{"formula": "K2SnPbF6", "sg": "Pm", "xc": "r²SCAN", "highest zone-centre vibration of the computed cell [cm⁻¹]": 501.4}